Formula	Space group	Functional	Remark	Result
Y₃AsS₂	Immm, #71	r²SCAN	-	unscreened plasma energy of free electrons 5.58 eV; least unscreened plasma energy over polarisations 5.42 eV; lowest plasmon 2.10 eV; width of clear window above plasmon 0.12 eV; plasmonic quality −ε1/ε2 at 633 nm 1.3; sunlight absorbed by an opaque piece 40 %
Hf2PdPt3	P4mm	r²SCAN	metallic, and in good metals electrons carry most of the heat	bulk over shear modulus 3.78; longitudinal sound speed 3.97 km/s; transverse sound speed 1.76 km/s; mean sound speed 1.98 km/s; Debye temperature 229 K; minimum lattice thermal conductivity 0.63 W/(m K)
BiAsSe₃	R3m, #160	r2SCAN+D3(BJ)	-	volume 25.8 Å³ per atom
C₁₀H₂₄AlNO	P1̄, #2	r2SCAN+rVV10	-	mean Bader basin volume (N) 10.5 Å³; mean Bader basin volume (H) 6.9 Å³; mean Bader basin volume (Al) 5.0 Å³; mean Bader basin volume (C) 9.6 Å³; mean Bader basin volume (O) 13.5 Å³